formula; space group; theory; result
BaMgCu; P4/nmm; HSE06; "unit cell volume 189.7 Å³; number of atoms in the cell 6"
La₄Bi₃; I4̄3d; r2SCAN; "cell volume V (28 atoms) 963.3 Å³; volume per atom 34.40 Å³"